Compound	Space group	Method	Result
GaAl2	P-3m1, no. 164	PBEsol	cell volume V (3 atoms) 49.52 Å³
HfSi2O6	C222, no. 21	BLYP	unit cell volume (Z = 2) 317.1 Å³
Cu2AlGaO4	P-3m1, no. 164	LDA	cell volume V (8 atoms) 81.40 Å³; volume per atom 10.18 Å³
Pd2PtTeS4Se	P1	rVV10	unit cell volume (Z = 1) 181.7 Å³
BaSrGe2O6	Fm-3m, no. 225	HSE06	unit cell volume 457.0 Å³; number of formula units Z 4; volume per atom 11.43 Å³
LiIrS2	P-3m1, no. 164	PBEsol	cell volume V 62.26 Å³; number of atoms in the cell 4
ZrHf3Si4	Pm	PBE	cell volume 138.9 Å³; number of formula units Z 1
BaZnAgSnGe	Imm2, no. 44	HSE06	cell volume (10 atoms) 245.5 Å³; volume per atom 24.55 Å³